First-principles data

compound	symmetry	theory	magnetic moment [μB per formula unit]
BeCd₅K₁₂Te₁₁	P1	r²SCAN+rVV10	0.00
Hf₅Ge₂Si₂	Pnma	DFT-r2SCAN	0.00
PdEuSb	Pnma	DFT-r2SCAN	0.00
CuLaP	P6₃/mmc	DFT-r2SCAN	0.00